DFT results

Task: estimate the PET-OMAD-S (machine-learned potential) result for Au2PdIn [P3m1, trigonal].
Answer: unit cell volume (Z = 1) 70.22 Å³

Task: estimate the r2SCAN+rVV10 result for Si4TeS2 [Pmn21, orthorhombic].
Answer: volume of the unit cell 331.2 Å³, number of atoms in the cell 14 and volume per atom 23.66 Å³

Q: What does DFT-PBEsol give for NaLiTa2O6 [R3, rhombohedral]?
A: The cell volume V (hexagonal axes) is 339.5 Å³ and the number of formula units Z is 3.

Task: estimate the MACE-MPA-0 (machine-learned potential) result for Sr4Ni3AuIn4 [Pm].
Answer: unit-cell volume (Z = 1) 297.1 Å³ and volume per atom 24.76 Å³